First-principles data

## VAuGa (C2/m)
r²SCAN + spin-orbit coupling results
magnetocrystalline anisotropy K: 1.35 MJ/m³
anisotropy energy E<sub>ani</sub>: 0.40 meV per magnetic atom

## Na2Cr2VSe6 (C2/m)
r²SCAN + spin-orbit coupling results
magnetocrystalline anisotropy K: 0.087 MJ/m³
anisotropy energy E<sub>ani</sub>: 0.044 meV per magnetic atom
spin-only magnetisation: 0.34 T

## TaFeIrGa (F-43m)
r²SCAN + spin-orbit coupling results
magnetocrystalline anisotropy K: -3.47 MJ/m³
anisotropy energy E<sub>ani</sub>: -1.2 meV per magnetic atom

## TaCrIr<sub>2</sub> (P4/mmm)
r²SCAN + spin-orbit coupling results
magnetocrystalline anisotropy K: 8.36 MJ/m³
anisotropy energy E<sub>ani</sub>: 3.1 meV per magnetic atom

## Mn<sub>2</sub>Pd<sub>8</sub>Zn (C2/m)
r²SCAN + spin-orbit coupling results
magnetocrystalline anisotropy K: 0.13 MJ/m³
anisotropy energy E<sub>ani</sub>: 0.064 meV per magnetic atom

## MnAg<sub>4</sub>Au<sub>5</sub> (P4/mmm)
r²SCAN + spin-orbit coupling results
magnetocrystalline anisotropy K: -2.06 MJ/m³
anisotropy energy E<sub>ani</sub>: -2.2 meV per magnetic atom

## MnTi<sub>4</sub>S<sub>8</sub> (P-3m1)
r²SCAN + spin-orbit coupling results
magnetocrystalline anisotropy K: -0.22 MJ/m³
anisotropy energy E<sub>ani</sub>: -0.33 meV per magnetic atom
spin-only magnetisation: 0.15 T

## Sc<sub>2</sub>CrGaC (P4/mmm)
r²SCAN + spin-orbit coupling results
magnetocrystalline anisotropy K: -0.33 MJ/m³
anisotropy energy E<sub>ani</sub>: -0.17 meV per magnetic atom

## LiCrGeS3 (P21/m)
r²SCAN + spin-orbit coupling results
magnetocrystalline anisotropy K: 0.029 MJ/m³
anisotropy energy E<sub>ani</sub>: 0.019 meV per magnetic atom

## Tl<sub>2</sub>MnF<sub>4</sub> (I4/mmm)
r²SCAN + spin-orbit coupling results
magnetocrystalline anisotropy K: 0.11 MJ/m³
anisotropy energy E<sub>ani</sub>: 0.087 meV per magnetic atom

## Ni<sub>5</sub>Rh<sub>5</sub>Pt<sub>2</sub> (C2/m)
r²SCAN + spin-orbit coupling results
magnetocrystalline anisotropy K: 1.80 MJ/m³
anisotropy energy E<sub>ani</sub>: 0.17 meV per magnetic atom
anisotropy field: 6.2 T
dimensionless magnetic hardness (κ): 2.06
theoretical maximum energy product: 106 kJ/m³
spin-only magnetisation: 0.73 T

## La<sub>12</sub>Co<sub>6</sub>Zn (Im-3)
r²SCAN + spin-orbit coupling results
magnetocrystalline anisotropy K: 0.12 MJ/m³
anisotropy energy E<sub>ani</sub>: 0.067 meV per magnetic atom